Computed values

Calculations on Pb2Bi2Se5 (Pnma, orthorhombic) with HSE yield a calculated band gap of 0.97 eV.